tetragonal Ag2MgTiS4 in I-4 | r²SCAN shifted to the HSE06 gap | refractive index at 589 nm (across c): 2.80 | refractive index at 589 nm (along c): 2.71
Ag2CuCoF6 in P21/c | r²SCAN+U shifted to the HSE06 gap | refractive index at 589 nm (along b): 1.68 | refractive index at 589 nm (at 17° from a): 1.68 | refractive index at 589 nm (at 19° from c): 1.73